GGA-PBEsol predicts that C15 HfFe₂ has a mean spin polarisation of a current that phonons alone scatter of 11 %, a largest spin polarisation along any direction of a current that phonons alone scatter of 11 %, a size of the mean spin polarisation of a current that phonons alone scatter of 11 % and a phonon-limited resistivity at 300 K along the best direction of 19.90 μΩ cm.
GGA-PBEsol predicts that radium iridium oxide (Ra₄Ir₂O₉) (space group P3̄m1, No. 164) has a mean spin polarisation of a current that phonons alone scatter of -32 %, a largest spin polarisation along any direction of a current that phonons alone scatter of 71 %, a size of the mean spin polarisation of a current that phonons alone scatter of 32 % and a phonon-limited resistivity at 300 K along the best direction of 75.48 μΩ cm.